When sodium silver bromide (NaAg4Br5) (I4/mmm) (+1.6% biaxial strain in the (001) plane, other dimensions held) is calculated with DFT-PBEsol, the lowest zone-center optical phonon frequency (negative if imaginary) is 19.76 cm-1.
We ran r²SCAN+rVV10 on TlCdVO4 (P21/m) and found that its hole effective mass at 11° from the c axis is 0.65 m₀, its m_h* (11° from a*) is 2.1 m₀ and its hole eff. mass (b direction) is 2.3 m₀.
When barium zirconium sulfide (Ba4Zr3S10) (I4/mmm) is calculated with r²SCAN + SOC, the spin splitting of the valence band is 0.00 meV, the spin-splitting parameter α of the valence band is 0.00 eV Å, the spin splitting Δ_CB is 0.00 meV and the SOC-induced spin-splitting parameter α (conduction band) is 0.00 eV Å.
When aluminum niobate (Pnc2) is calculated with DFT-r2SCAN, the G is 86.7 GPa, the modulus of elasticity in tension is 229 GPa, the Poisson's coefficient ν is 0.32, the mass density is 5.04 g/cm^3, the bulk modulus is 205 GPa and the universal anisotropy factor A_U is 0.56.
When Chevrel-phase Mo6S8Tm is calculated with DFT-r2SCAN, the number of 5d electrons per thulium atom in filled states is 1.7, the number of 4d electrons per molybdenum atom in filled states is 5.2, the centroid of the occupied Mo 4d PDOS (E_F = 0) is -2.65 eV, the number of 3p electrons per sulfur atom in filled states is 4.5 and the centroid of the occupied S 3p PDOS (E_F = 0) is -3.97 eV.
We ran DFT-PBEsol on scandium indium tantalum oxide (ScInTa2O8) (P2) and found that its E_form is -2.86 eV atom⁻¹.
When Sc4Pd2CuAl (R-3m) is calculated with DFT-r2SCAN, the number of 3p electrons per aluminum atom in filled states is 2.7 and the centroid of the occupied Al 3p PDOS (E_F = 0) is -2.29 eV.
When ClInO4W (C2/m) is calculated with DFT-r2SCAN, the cell volume per atom is 19.3 Å³ per atom.
When hafnium iron silicide (HfFeSi) (P4/nmm) is calculated with DFT-HSE06, the single-crystal elastic constant C33 is 268.2 GPa, the single-crystal elastic constant C44 is 73.58 GPa, the VRH Poisson's ratio is 0.236, the isotropic aggregate V_P is 5.487 km/s, the isotropic aggregate V_S is 3.224 km/s and the Debye temperature from elastic constants is 431.9 K.
We ran r²SCAN+D3(BJ)-ATM on BrO6PtRb (P312) and found that its cell volume per atom is 15.5 Å³ per atom.
When ordered inverse spinel Mg2MnO4 is calculated with r²SCAN+U, the mean Bader basin volume V_Bader of Mg is 4.8 Å3, the mean Bader basin volume V_Bader of Mn is 6.6 Å3 and the mean Bader basin volume V_Bader of O is 13.9 Å3.
We ran r²SCAN+DMFT at 600 K with a fixed double counting, paramagnetic, with an assumed rate for phonons on manganese iron silicide (MnFeSi) (P-3m1) and found that its electrical resistivity ρ of the paramagnetic phase at 600 K from DMFT is 159 μΩ·cm and its DMFT thermopower in the paramagnetic state at 600 K is 5 uV/K.